Calculated properties

Cd8Te7Se (F-43m, no. 216)
functional: r2SCAN+rVV10
cell volume V: 2164 Å³
number of formula units Z: 4

SrAgP (P63/mmc, no. 194)
functional: PET-OMAD-S+D3(BJ) (machine-learned potential)
cell volume V: 128.2 Å³
number of atoms in the cell: 6

Hf3Co4Ge4 (Immm)
functional: PET-OMat-S (machine-learned potential)
cell volume V (Z = 2): 325.6 Å³
volume per atom: 14.80 Å³

La2BiAs (P4/mmm)
functional: DFT-r2SCAN
cell volume V: 133.6 Å³
number of formula units Z: 1

CaZnSbH (P3m1, no. 156)
functional: DFT-r2SCAN
cell volume V (Z = 1): 78.44 Å³

Ag5SbO4Te (P4/nmm, no. 129)
functional: SevenNet-l3i5 (machine-learned potential)
cell volume V: 415.3 Å³
number of atoms in the cell: 22

Ba2SrNa (F-43m, no. 216)
functional: HISS+SOC
cell volume V (16 atoms): 957.1 Å³

Sn2CGe (Pmm2, no. 25)
functional: PET-OMAD-S (machine-learned potential)
cell volume V (4 atoms): 86.68 Å³

RbO (Immm)
functional: DFT-HSE06
cell volume V (8 atoms): 181.0 Å³

carbon (R-3m, no. 166)
functional: SCAN+rVV10
cell volume V (hexagonal axes, 12 atoms): 106.7 Å³
volume per atom: 8.890 Å³

CrBr3 (R-3)
functional: rev-vdW-DF2
cell volume V (hexagonal axes): 630.5 Å³
number of atoms in the cell: 24

Na2LiCe3S6 (C2/m, no. 12)
functional: PET-OMat-S (machine-learned potential)
cell volume V (Z = 2): 580.0 Å³

Heusler HfCo2Sn (Fm-3m, no. 225)
functional: PET-OMat-S (machine-learned potential)
cell volume V: 243.8 Å³
number of atoms in the cell: 16

Cs4GaI5 (I4)
functional: DFT-PBEsol
cell volume V: 1028 Å³
number of atoms in the cell: 20
volume per atom: 51.40 Å³

La2CuMnO6 (P-1, no. 2)
functional: r2SCAN+U
cell volume V: 236.4 Å³
number of formula units Z: 2

Ca2Cu2AsSb (P-6m2, no. 187)
functional: PET-OMAD-S (machine-learned potential)
cell volume V: 125.9 Å³
number of atoms in the cell: 6